DFT results

- Ag5SbTe4 (C2/m): r2SCAN+rVV10 (remark: metallic, and in good metals electrons carry most of the heat) ratio of bulk to shear moduli (K/G) 3.70, speed of longitudinal sound waves 3.03 km/s, transverse wave speed c_T 1.35 km/s, mean sound velocity v_m 1.52 km/s, T_Debye 154 K, theoretical minimum κ_L 0.37 W/mK
- monoclinic Ca₃Zr₂NbN₆ (C2/m, No. 12): r²SCAN (remark: metallic, and in good metals electrons carry most of the heat) ratio of bulk to shear moduli (K/G) 1.32, speed of longitudinal sound waves 8.48 km/s, transverse wave speed c_T 5.20 km/s, mean sound velocity v_m 5.74 km/s, T_Debye 730 K, theoretical minimum κ_L 1.9 W/mK